DFT results

PBEsol gives chalcopyrite MgSiAs2 an average phonon linewidth-to-frequency ratio at 300 K from the Boltzmann transport equation with PBEsol of 0.7 %, a lattice thermal conductivity along the least conductive direction at 300 K (BTE, PBEsol) of 10.76 W/(m·K), a lattice thermal conductivity anisotropy κ_max/κ_min at 300 K (PBEsol, BTE) of 1.08, a lattice thermal conductivity along the most conductive direction at 300 K from the Boltzmann transport equation with PBEsol of 11.65 W/(m·K), a mean free path at which the normalised cumulative κph reaches 0.5 at 300 K in PBEsol BTE calculations of 132.0 nm and an average κL at 300 K without isotope scattering (PBEsol, phonon BTE) of 11.47 W/(m·K).